Crystal, Symmetry, System, Theory, Remark, Result
ordered ZnGeAs1.5P0.5, C2, "Al incorporated on the Ge sublattice, optimal growth conditions for forming the defect", r2SCAN with HSE06 band edges, -, formation energy with Fermi level in mid gap -0.09 eV
PbS (110) with a SrSn (001) overlayer, -, -, r2SCAN+rVV10, -, shortest distance across 2.81 Å; interface dipole -0.904 eV
CuSeS, P213, -, DFT-r2SCAN, -, permittivity at 633 nm (ε1) 3.2; permittivity at 633 nm (ε2) 1.6
CuOSeY, P4/nmm, vanadium incorporated on the Cu sublattice, DD-RSH-CAM, -, transition level below conduction band (+2/+1) 2.65 eV; transition level above valence band (+1/0) 2.26 eV; transition level below conduction band (+1/0) 0.75 eV; transition level above valence band (0/-1) 2.63 eV
Ba3Rb2S6U, C2/m, -, r2SCAN+rVV10, -, hole mass (along c) 7.0 m_e
PtRu4V5, P4/mmm, -, BEEF-vdW, -, net magnetic moment 0.45 μB/atom
F6HfLiNa, P312, -, DFT-HSE06, -, calculated band gap 10.06 eV
ordered GaAs0.5Sb0.5, P4/nmm, -, DFT-PBEsol, -, lowest optical phonon at the zone centre (negative if imaginary) 39.92 cm⁻¹
C10H11BrN3O3Re, P-1, -, r2SCAN+rVV10, -, energy above hull 192 meV/atom; cohesive energy 4.98 eV/atom; density 2.57 g/cm³; formation energy with spin-orbit coupling -0.309 eV/atom
Mn4NbTi, F-43m, -, DFT (LDA), -, density of states within about 0.2 eV of the Fermi level 1.706 states/eV per atom; spin polarisation near the Fermi level -1.33 %; largest spin moment on one atom 0.385 μB
Br6CaInY, P-31c, -, r2SCAN+rVV10, -, "electrons per atom (filled shells, Y 4d) 1.7; electrons per atom (filled shells, In 5s) 2.0; band centre from the valence band top (filled shells, In 5s) -2.26 eV; electrons per atom (filled shells, In 5p) 0.8; electrons per atom (filled shells, Br 4p) 5.5; band centre from the valence band top (filled shells, Br 4p) -2.55 eV"
Ba2SeH2, P-3m1, at 4 GPa, DFT-HSE06, -, calculated smallest direct gap 3.068 eV
O5Sc6, C2/m, spin-orbit: if heavy, r2SCAN with the coupling to phonons, -, "Sommerfeld coefficient γ in r2SCAN, with any correction for spin-orbit coupling 20.55 mJ/(mol K²)"
n = 2 Ruddlesden–Popper O7Sr3Ti2, -, "Sr vacancy, Wyck. 4e, frac. coords [0, 0, 0.18]", r2SCAN with HSE06 band edges, -, unpaired electrons (charge +3) 1; unpaired electrons (charge +2) 0.00; unpaired electrons (charge -1) 1; unpaired electrons (charge -2) 0.00
BiSbTe3, R3m, -, r2SCAN+rVV10, -, "electrons per atom (filled shells, Te 5s) 1.9; band centre from the valence band top (filled shells, Te 5s) -11.08 eV; electrons per atom (filled shells, Te 5p) 4.3; band centre from the valence band top (filled shells, Te 5p) -2.57 eV"
CuInPd3, C2/c, -, DFT-PBEsol, -, formation energy -0.34 eV/atom
Hf2LaNi9, R-3m, -, DFT-r2SCAN, -, mean Bader basin volume (La) 18.7 Å³; mean Bader basin volume (Hf) 13.6 Å³; mean Bader basin volume (Ni) 13.0 Å³
CoHf6Se2, P-62m, uniaxially strained by +2.4% along [1-100], DFT-r2SCAN, -, volume 18.8 Å³/atom
3R-tantalum carbosulfide, -, free holes, r2SCAN + spin-orbit coupling, "The undoped crystal's own electrons and holes change the coefficient by 10 μV/K or more up to 10²¹ per cm³ at 300 K, up to 10²¹ at 600 K and up to 10²¹ at 900 K, and the second set's often at heavier doping and lower temperature too. Those values, of which some even have their sign reversed, hang on the overlap, and on giving electrons and holes the same relaxation time. r2SCAN can close a real gap", Seebeck coefficient at 900 K (doping 1e+18 per cm³) -22 μV/K; Seebeck coefficient at 900 K (doping 1e+19 per cm³) -22 μV/K; Seebeck coefficient at 900 K (doping 1e+20 per cm³) -22 μV/K; Seebeck coefficient at 900 K (doping 1e+21 per cm³) -23 μV/K
alumotantite (aluminum tantalate), -, Ta-on-Al antisite, r2SCAN with HSE06 band edges, further charges may be stable, unpaired electrons (charge +2) 0.00; unpaired electrons (charge +1) 1; unpaired electrons (charge 0) 0.00; unpaired electrons (charge -2) 0.00
F8K3Na3Zn, R-3m, -, r2SCAN shifted to the HSE06 gap, -, refractive index at 589 nm (across c) 1.37; refractive index at 589 nm (along c) 1.38
AuC4Cs3N4, R3c, -, AK13, -, calculated band gap 5.09 eV
AgCuRb2Te2, P-6m2, -, SevenNet-0 (machine-learned potential), -, shear modulus (Hill average) 11.07 GPa; Young's modulus (Hill average) 28.51 GPa; elastic constant C11 63.23 GPa; elastic constant C12 37.18 GPa; elastic constant C13 5.64 GPa; elastic constant C33 21.92 GPa
Al2EuGe2(11-20), P-3m1, 6.3 Å thick, HSE12, -, calculated band gap 0.00 eV